Calculated properties

Formula, Symmetry, Method, Result
InK2RbCl4, P2/m, r2SCAN+rVV10, unsigned quadrupole coupling constant (QCC) of In 12.7 MHz; highest In NQR frequency 2.12 MHz
ZnCoLa3, C2/m, r²SCAN, unsigned quadrupole coupling constant (QCC) of Zn 6.64 MHz; highest Zn NQR frequency 1.96 MHz
Na2UO2(BO3), Cmcm, r2SCAN+U, unsigned quadrupole coupling constant (QCC) of B 2.47 MHz; highest B NQR frequency 1.23 MHz
Zn6NbSc2, P6/mmm, r²SCAN, unsigned quadrupole coupling constant (QCC) of Nb 107 MHz; highest Nb NQR frequency 17.9 MHz; zinc electric field gradient (V_zz) 5.75 ×10²¹ V/m²; electric field gradient asymmetry η at the zinc nucleus 0.40; unsigned quadrupole coupling constant (QCC) of Zn 17.0 MHz; highest Zn NQR frequency 4.94 MHz